| crystal | symmetry | theory | result |
|---|---|---|---|
| Ba2ScO3F | P4/nmm | HSE06 | conventional cell volume 234.0 Å³; number of formula units Z 2; volume per atom 16.71 Å³ |
| CrOF3 | P42/mnm | r²SCAN+rVV10 | volume of the unit cell 227.6 Å³; number of atoms in the cell 20 |